First-principles data

Q: What does DFT (r2SCAN) give for Sr3Mn2TiO9 [P-3m1]?
A: The TCW is -337 K, the magnon bandwidth W is 35 meV and the maximum magnon velocity is 17 km/s.

Task: estimate the r²SCAN+U result for MoZnF6 [No. 163].
Answer: TCW -2.2 K

Q: What does r²SCAN+U give for BiCrNbO6 [Cmm2]?
A: The TCW is -40 K.

Task: estimate the r²SCAN+U result for CuSrP2O7 [No. 14].
Answer: TCW -1.4 K

Task: estimate the r²SCAN+rVV10 result for MnK2GeTe4 [No. 121].
Answer: TCW -82 K

Q: What does r²SCAN+rVV10 give for CrK3S3 [No. 12]?
A: The TCW is 234 K.

Q: What does r²SCAN+U give for Co3F8·2H2O [No. 2]?
A: The TCW is -415 K.

Q: What does r²SCAN+U+rVV10 give for caesium tetrachlorocuprate [No. 62]?
A: The TCW is -3.3 K.

Task: estimate the DFT (r2SCAN) result for Y2Sc6Zr [P6/mmm].
Answer: TCW 23 K

Task: estimate the DFT (r2SCAN) result for La21Fe8C12Bi7 [No. 225] (remark: With all its spins parallel, the crystal lies 53 meV per spin above this order in r2SCAN, which is far less than in the model. So its spins don't follow the model, and none of these values can be relied on).
Answer: TCW -604 K

Task: estimate the r²SCAN+U result for TiSc2MnO6 [No. 14].
Answer: TCW -11 K

Task: estimate the DFT (r2SCAN) result for vanadium tetraphosphide [No. 15].
Answer: TCW -1040 K

Task: estimate the r²SCAN+U result for CoZnSr3O6 [No. 15].
Answer: TCW -1.4 K

Task: estimate the r²SCAN+rVV10 result for C16H12Br2CuN8 [P-1].
Answer: TCW -2.0 K

Q: What does DFT (r2SCAN) give for NiCu2PS4 [No. 82]?
A: The TCW is -33 K.

Q: What does DFT (r2SCAN) give for Sc6PdGa2 [Immm]?
A: The TCW is 23 K.

Q: What does DFT (r2SCAN) give for NiVTi [No. 129] (remark: The state that began with all its spins parallel has lost its moments, and lies 4.8 meV per spin above this order in r2SCAN, which is far less than parallel spins do in the model. So its spins don't follow the model, and none of these values can be relied on)?
A: The TCW is -267 K.

Q: What does r²SCAN+U give for VOF2 [P1]?
A: The TCW is 47 K.

Task: estimate the r²SCAN+U+rVV10 result for C12H18MnO14S2 [No. 2].
Answer: TCW -0.11 K

Task: estimate the r²SCAN+U+rVV10 result for VMg3Br8 [No. 166].
Answer: TCW -6.8 K

Task: estimate the r²SCAN+U result for hexagonal perovskite rubidium nickel trichloride.
Answer: TCW -21 K
Experimentally, RbNiCl3 (P63/mmc) has a Curie-Weiss temperature of -101 K.

Q: What does DFT (r2SCAN) give for VCrS3 [No. 148]?
A: The TCW is 129 K.

Q: What does DFT (r2SCAN) give for WV2Te6 [No. 12]?
A: The TCW is -205 K.

Task: estimate the DFT (r2SCAN) result for PtCrV6 [No. 38].
Answer: TCW -413 K